DFT results

[r²SCAN] Ni14PSi (P4/mmm): ρλ figure of merit along the worst transport axis = 11.1 ×10⁻¹⁶ Ω m², current spin polarization = 38 %
[r2SCAN + SOC] NaS2Tm (R-3m), hole transport: maximum power factor divided by relaxation time at 300 K = 12 ×10¹⁰ W/(m K² s), maximum power factor divided by relaxation time at 600 K = 35 ×10¹⁰ W/(m K² s), maximum power factor divided by relaxation time at 900 K = 56 ×10¹⁰ W/(m K² s)
[r²SCAN] LuYO2(O2) (Cm): hole Fröhlich coupling constant = 3.86, binding energy E_pol of a hole polaron = 268 meV, average LO phonon energy = 66 meV
[HSE06] NiAg8 (I4/mmm): average volume per atom = 16.9 A^3/atom
[PBEsol] Ta5Ti(100) (P2_1/m), film 10.7 angstroms in thickness: calculated bandgap = 0.00 eV
[r²SCAN] A15 AuV3, calculated at 300 K (remark: metallic, and in good metals electrons carry most of the heat; the lattice part leaves out scattering by electrons, so may be too high): phononic part of the thermal conductivity = 26 W/mK, κ_L (isotopically pure) = 26 W/mK, phonon thermal conductivity κ_ph in grains of size 100 nm = 15 W/mK, phonon thermal diffusivity D_ph = 9.8 mm²/s, volumetric specific heat at constant volume = 2.65 MJ/(m³ K), heat-capacity-weighted anharmonic phonon linewidth as a percentage of frequency = 0.26
[r²SCAN] nantokite (cuprous chloride): convex hull distance ΔE_hull = 53 meV/atom, cohesive energy per atom = 3.15 eV/atom, density ρ = 4.28 g/cm3 [lab value: cohesive energy 143 kcal/mol (four-coordinate structure), density 4.139 g/cm³ (sphalerite, 298 K, X-ray density)]
[LDA] IF5 (iodine pentafluoride) (Cmc2_1), (001) in-plane biaxial strain of +3%: calculated bandgap = 4.89 eV
[r2SCAN+rVV10] BiGaSe (P3m1): formation enthalpy = -0.38 eV/atom
[r²SCAN] C2Hf4SnTe (P-6m2): formation enthalpy = -0.86 eV/atom
[r²SCAN] InAlN2 (Pna21): powder SHG coefficient = 1.64 pm/V, largest nonlinear optical coefficient d with fundamental and second harmonic polarised in the same direction = 2.69 pm/V, nonlinear optical Miller delta δ_M = 0.018 pm/V
[r2SCAN+rVV10] In2Se (indium(I) selenide) (P6_3/mmc): d_NN(In–Se) = 2.96 angstrom
[r2SCAN+D3(BJ)] O4SeTe (Pmc2_1): CBM effective mass = 0.91 m0
[r²SCAN] AgPtSc2 (P4/mmm): C11 = 160 GPa, C12 = 93.0 GPa, C13 = 93.2 GPa, C33 = 136 GPa, C44 = 46.8 GPa, C66 = 44.6 GPa
[PBEsol + SOC] breithauptite (nickel antimonide): a-axis plasma energy = 6.4 eV, plasma energy along the c axis = 5.9 eV
[r2SCAN + SOC] VS2 (R-3m): magnetocrystalline anisotropy K = -0.32 MJ/m³, magneto-crystalline anisotropy energy E_MCA = -0.11 meV per magnetic atom, spin magnetization μ₀M = 0.21 T
[r²SCAN] EuB6 (europium hexaboride) (Pm-3m): C11 = 455 GPa, C12 = 8.6 GPa, C44 = 72.6 GPa [lab value: C11 415 GPa (single crystal, 200 K, ultrasonic), C12 42 GPa (single crystal, 200 K, ultrasonic), C44 60 GPa (single crystal, 200 K, ultrasonic)]
[PBE+D3] EuAuSb (P63/mmc): formation enthalpy = -0.88 eV/atom
[HSE06] BaCa2Se3 (P-3m1), (10-10) surface, ending in Se (out of CaSe) over Ca (out of CaSe) and BaSe, from the bulk band edges: E_vac − E_CBM = 4.02 eV
[r2SCAN+rVV10 with HSE06 band edges] film of tetragonal PbTiO3(100) on monoclinic Bi2In4S9(100): valence band offset of PbTiO3 with respect to Bi2In4S9 = -0.04 eV
[PBEsol] F6Mg2Sr (C2/m) (remark: doubtful): hole effective mass m_h* harmonically averaged over directions = 4.273 m0
[r2SCAN+rVV10] tetragonal Sr4As2O(001) covered by bcc Li(100) (remark: this method failed a lab check: work of separation): separation work = 0.502 J m⁻²
[r2SCAN+rVV10] CsI8PaTl2 (P2/m): convex hull distance ΔE_hull = 53 meV/atom, cohesive energy per atom = 3.03 eV/atom, density ρ = 5.35 g/cm3, ΔH_f (incl. SOC) = -1.009 eV/atom
[PBEsol] HgSe3SnZn (P3m1): formation enthalpy = -0.33 eV/atom
[PBEsol] O11Sb2SrTa2 (Cm): calculated lowest direct bandgap = 1.955 eV
[r²SCAN] NaNpMoO6 (P-31c): Np atomic magnetic moment μ(Np) = 1.49 μB, Mo atomic magnetic moment μ(Mo) = 0.30 μB, O atomic magnetic moment μ(O) = -0.06 μB
[r2SCAN+rVV10] Br4I2Zr3 (P3m1): hole effective mass m_h* in the (001) plane = 0.45 m0
[r2SCAN with HSE06 band edges] Ba2O9P2Te (P-1), K replacing Ba, 2i site at (0.37, 0.81, 0.42), under the growth conditions most favorable for the defect (remark: further charges may be stable): defect formation energy at the valence band maximum (q = 0) = 0.95 eV, defect formation energy at the valence band maximum (q = -1) = 2.44 eV
[r²SCAN] MgS (magnesium sulphide) (R3m): convex hull distance ΔE_hull = 27 meV/atom, cohesive energy per atom = 3.98 eV/atom, density ρ = 2.06 g/cm3 [lab value: MgS (Fm-3m): cohesive energy 185 kcal/mol (six-coordinate structure); MgS (cubic, Fm-3m): density 2.68 g/cm³ (theoretical density)]
[r2SCAN+rVV10] Cs2NaTlI4 (P2/m): average volume per atom = 46.2 A^3/atom
[r2SCAN+rVV10] Cl2SiSr3 (Immm): V_zz(Si) = -1.41 ×10²¹ V/m², (V_xx − V_yy)/V_zz at the Si site = 0.47, V_zz(Cl) = 1.22 ×10²¹ V/m², (V_xx − V_yy)/V_zz at the Cl site = 0.39, Cl quadrupolar coupling constant C_Q (absolute value) = 2.41 MHz, max. NQR freq. (Cl) = 1.24 MHz
[r²SCAN] H6NaRb2Rh (P-3m1): convex hull distance ΔE_hull = 0.0 meV/atom, cohesive energy per atom = 2.61 eV/atom, density ρ = 2.82 g/cm3